Computed values

orthorhombic F4NaNi (Cmc2_1) was studied in HSE06 hybrid DFT, where its calculated minimum direct band gap equals 2.66 eV and its density ρ equals 3.55 g/cm³.
trigonal Cu2Li (P-3m1) was studied in optB86b-vdW, where its density ρ equals 6.13 g/cm³, its decomposition energy (negative if stable) equals 51 meV atom⁻¹ and its DOS at the Fermi level equals 0.30 per eV per atom.
Within r2SCAN meta-GGA, Mg4AlPS4 (I-4) is found to have a V/N of 22.5 Å³ per atom.
Within r2SCAN meta-GGA, CaLaNi10 (Immm) is found to have a density ρ of 7.75 g/cm³, a decomposition energy (negative if stable) of -1 meV atom⁻¹, an energy of cohesion of 4.54 eV/atom and a DOS at the Fermi level of 0.73 per eV per atom.
Within HSE06 hybrid DFT, rhombohedral FeO2Tl (R32) is found to have a ΔEf of -1.33 eV/atom.
Within r2SCAN meta-GGA, monoclinic Fe2MgSc3Si4 (Cm) is found to have a density ρ of 3.89 g/cm³, a decomposition energy (negative if stable) of 46 meV atom⁻¹, an energy of cohesion of 4.77 eV/atom and a DOS at the Fermi level of 0.28 per eV per atom.
Within r2SCAN meta-GGA, tetragonal AlHTe (I4_122) is found to have a density ρ of 2.91 g/cm³, a decomposition energy (negative if stable) of 128 meV atom⁻¹ and an energy of cohesion of 2.95 eV/atom.
tetragonal Ac2BiPo (P4/mmm) was studied in r2SCAN meta-GGA, where its V/N equals 40.6 Å³ per atom.
Within r2SCAN meta-GGA, BaCa3Zr4O12 (R3) is found to have a high-frequency relative permittivity of 4.30, a lowest optical phonon frequency ω_opt(Γ) of 103 1/cm, a wavenumber of the highest vibrational mode at the Brillouin zone center with TO–LO splitting of 756 1/cm and a mean infrared-active phonon frequency of 177 1/cm.
ZrBe (Pm-3m) was studied in r2SCAN meta-GGA, where its density ρ equals 5.26 g/cm³, its energy of cohesion equals 4.87 eV/atom and its DOS at the Fermi level equals 0.152 per eV per atom.
Within HSE06 hybrid DFT, monoclinic Bi3Li2NaS6 (C2/m) ((010) in-plane biaxial strain of +3%, no out-of-plane cell relaxation) is found to have a calculated energy gap of 2.04 eV.
orthorhombic Pd3Rb2Se4 (Fmmm) was studied in r2SCAN+rVV10, where its CBM effective mass equals 0.76 m_e.